Simulation summary

cubic SrGeBr6 (No. 225) was studied in PBEsol, where its Poisson's ratio (Voigt–Reuss–Hill average) equals 0.383. Within PBEsol, cubic Ru3GaC (No. 221) (on the lattice of Co3GaC) is found to have a Poisson's ratio (Voigt–Reuss–Hill average) of 0.324, a polycrystalline longitudinal sound velocity of 9.193 km s⁻¹, an aggregate shear-wave velocity VS of 4.693 km s⁻¹ and an elastic-constant Debye temperature TD of 726.2 K.